[PET-MAD-S 1.6 (machine-learned potential)] MgCu5S3Se3 (P3m1): unit cell volume = 233.9 Å³, number of formula units Z = 1
[r2SCAN+rVV10] Tl2ZnSnS4 (I-42m): unit cell volume (16 atoms) = 388.5 Å³